Calculated properties

| crystal | space group | case | measured | theory | remark | result |
|---|---|---|---|---|---|---|
| MnAu intermetallic | P4/mmm | - | - | r2SCAN | - | rigidity modulus 38.4 GPa; Young's modulus (Y) 104 GPa; lateral contraction ratio ν 0.36; volumetric mass density 12.7 g/cm^3; inverse volume compressibility 122 GPa; elastic anisotropy (universal index) 4.7 |
| AlZrBr7 | Pc | - | - | r2SCAN+rVV10 shifted to the HSE06 gap | - | principal refractive index at 589 nm (axis inclined 29° to c) 1.88; refractive index at 589 nm for light polarized at 29° to a 1.93; refractive index n$_{b}$ at 589 nm 1.94 |
| CaAl2O4 | P63 | - | CaAl2O4 (monoclinic, P21/c): density = 2.98 g/cm³ (298 K) | r2SCAN | - | rigidity modulus 46.3 GPa; Young's modulus (Y) 118 GPa; lateral contraction ratio ν 0.27; volumetric mass density 2.94 g/cm^3; inverse volume compressibility 81.2 GPa; elastic anisotropy (universal index) 0.21 |
| ScCrO$_{4}$ (scandium chromium oxide) | I4$_{1}$/amd | FM spin arrangement | - | r2SCAN | - | mean atomic volume 11.7 Å3/atom |
| Y3InO | C2/c | - | - | r2SCAN | - | real part ε$_{1}$ of the complex permittivity for 633 nm light 0.40; imaginary part of the dielectric function at 633 nm 14 |
| Rb$_{2}$OsO$_{4}$ (rubidium osmium oxide) | I$\bar{4}$2m | (101) surface plane, slab thickness = 15.2 Å | - | PBEsol | - | E$_{vac}$ − E$_{VBM}$ 4.05 eV |
| rhombohedral Ba2LaO6Ru | No. 148 | +2% strain applied along the [11-20] axis | - | r2SCAN | not the ground state; without LO-TO splitting | highest Γ-point phonon frequency 732 1/cm |
| GaIn$_{2}$B$_{2}$As$_{5}$ | Cm | - | - | AM05 | doubtful: it includes the strain energy of another functional's geometry | formation energy per atom 0.06 eV/atom |
| TiZr3 | P4/mmm | on the lattice of TiTa3 | - | N12-SX | - | density of states N(E) averaged over approximately E$_{F}$ ± 0.2 eV 1.067 states/eV per atom; Fermi velocity averaged over the Fermi surface 4.866 10⁵ m/s |
| BaMg2AuGa | I4mm | - | - | r2SCAN | - | average Bader charge of Ba 1.22 e; average Bader charge of Mg 1.38 e; average Bader charge of Au -2.12 e; average Bader charge of Ga -1.85 e |
| Ba3SiO | Pnma | - | - | r2SCAN+rVV10 | - | r.m.s. amplitude of vibration of barium parallel to the a axis at 298 K 0.130 Å; Ba rms displacement from equilibrium along b, ⟨u_b²⟩^(1/2), at 298 K 0.124 Å; root mean square atomic displacement (Ba, ∥ c, 298 K) 0.125 Å; r.m.s. amplitude of vibration of silicon parallel to the a axis at 298 K 0.131 Å; Si rms displacement from equilibrium along b, ⟨u_b²⟩^(1/2), at 298 K 0.126 Å; root mean square atomic displacement (Si, ∥ c, 298 K) 0.125 Å |
| HgGeS | P3m1 | +1.2% biaxial strain in the (0001) plane | - | r2SCAN+rVV10 | - | cell length a 3.479 Å; cell length c 7.236 Å; volumetric mass density 6.682 g/cm^3; ⟨d$_{NN}$⟩ 2.770 Å; shortest bond length from Ge to its first coordination sphere 2.415 Å; first-shell Ge bond distance (max.) 2.415 Å |
| Li$_{3}$LaAs$_{2}$ (lithium lanthanum arsenide) | P$\bar{3}$m1 | evaluated at temperature T = 600 K | - | r2SCAN | - | upper cut-off frequency enclosing 50% of the integrated spectral thermal conductivity κ(ω) 56 1/cm; upper cut-off frequency enclosing 90% of the integrated spectral thermal conductivity κ(ω) 124 1/cm |
| NaLiSn$_{2}$Te$_{3}$ (sodium lithium tin telluride) | P6$_{3}$mc | - | - | r2SCANh | - | computed E$_{gap}$ 1.53 eV |
| AlPNCl$_{5}$ | P$\bar{1}$ | - | - | r2SCAN+SOC | - | valence-band spin splitting Δ$_{v}$ 0.00 meV; valence-band spin-splitting constant 0.00 eV Å; spin-splitting energy ΔE (CB) 0.00 meV; CB spin-splitting coefficient α 0.00 eV Å |
| In$_{2}$BP$_{2}$As | Cm | - | - | HSE06 | - | mean atomic volume 20.9 Å3/atom |
| AgAsTeO6 | P312 | - | - | r2SCAN | - | bulk modulus B 92 GPa |
| Mg4InSn3 | Pmmm | - | - | r2SCAN | - | bulk modulus B 50 GPa |
| MnFe3V2(PO4)6 | P1 | - | - | r2SCAN+U | - | occupation n_3d per Mn atom 4.9; barycentre of the filled part of the Mn 3d band referenced to the valence band edge E$_{v}$ -3.59 eV; occupation n_3d per Fe atom 5.6; barycentre of the filled part of the Fe 3d band referenced to the valence band edge E$_{v}$ -6.19 eV; occupation n_3d per V atom 3.0; barycentre of the filled part of the V 3d band referenced to the valence band edge E$_{v}$ -2.11 eV |
| HgCd$_{3}$O$_{4}$ (mercury cadmium oxide) | Pmn2$_{1}$ | holes | - | r2SCAN+SOC | The undoped crystal's own electrons and holes change the coefficient by 10 μV/K or more up to 10²⁰ per cm³ at 300 K, up to 10²⁰ at 600 K and up to 10²¹ at 900 K, and the second set's often at heavier doping and lower temperature too. Those values, of which some even have their sign reversed, hang on the gap, and on giving electrons and holes the same relaxation time. r2SCAN usually makes a gap too narrow. HSE06 gives these bands a gap of 0.56 eV | thermopower at 300 K for a doping level of 1e+18 cm⁻³ -80 μV/K; thermopower at 300 K for a doping level of 1e+19 cm⁻³ -21 μV/K; thermopower at 300 K for a doping level of 1e+20 cm⁻³ 166 μV/K; thermopower at 300 K for a doping level of 1e+21 cm⁻³ 81 μV/K |
| Ca$_{2}$Rh intermetallic | Fm$\bar{3}$m | lead-for-rhodium substitution, sublattice concentration 1/16 | - | r2SCAN | - | substitution energy E$_{sub}$ -1.46 eV |
| Sb2SeTe2 | - | sheet | - | LAK | - | E$_{vac}$ − E$_{VBM}$ 5.15 eV |
| BiFeO$_{4}$ (bismuth iron oxide) | P2/c | - | - | r2SCAN+U | - | bulk modulus B 166 GPa |
| SbS | P$\bar{3}$m1 | - | - | r2SCAN+SOC | The undoped crystal's own electrons and holes change the coefficient by 10 μV/K or more up to 10²⁰ per cm³ at 300 K, up to 10²⁰ at 600 K and up to 10²⁰ at 900 K, and the second set's often at heavier doping and lower temperature too. Those values, of which some even have their sign reversed, hang on the gap, and on giving electrons and holes the same relaxation time. r2SCAN usually makes a gap too narrow. HSE06 gives these bands a gap of 0.05 eV | ratio of electrical conductivity to relaxation time at 300 K without doping 5.8 ×10¹⁸ per Ω m s; ratio of electrical conductivity to relaxation time at 600 K without doping 8.8 ×10¹⁸ per Ω m s; ratio of electrical conductivity to relaxation time at 900 K without doping 11 ×10¹⁸ per Ω m s |